[DFT-r2SCAN] K3Zn2O4 [C2/c, #15]: net magnetization = 0.11 Bohr magnetons per atom